| formula | space group | system | method | harmonic heat capacity at 298 K by r2SCAN [J/(mol K)] |
|---|---|---|---|---|
| IrN2 | P21/c | - | r²SCAN, harmonic, at constant volume | 44.7 |
| GdNi4B | P6/mmm | - | r²SCAN, harmonic, at constant volume | 131.4 |
| ScHf2Sn | Cmcm, #63 | element: Sc | r²SCAN, harmonic, at constant volume | 96.4 |
| Ti2CSb | P63/mmc, #194 | - | r²SCAN, harmonic, at constant volume | 82.8 |
| CsNa2CuAg2Sb2 | C2/m, #12 | - | r²SCAN+rVV10, harmonic, at constant volume | 194.4 |
| CuGaGe2P4 | P-42m, #111 | - | r²SCAN+rVV10, harmonic, at constant volume | 172.8 |
| Sc3GeN2 | P63/mmc, #194 | at: M | r²SCAN, harmonic, at constant volume | 121.2 |
| CoNi2Si6 | Immm, #71 | - | r²SCAN, harmonic, at constant volume | 187.2 |
| CaIr2Si2 | I4/mmm, #139 | - | r²SCAN, harmonic, at constant volume | 110.0 |
| ordered CuAlTe0.5Se1.5 | C2, #5 | - | r²SCAN, harmonic, at constant volume | 92.4 |
| Mo3CoP4 | P63/mmc, #194 | - | r²SCAN+rVV10, harmonic, at constant volume | 168.8 |
| Ti2CuGe4 | Cmcm, #63 | - | r²SCAN, harmonic, at constant volume | 162.4 |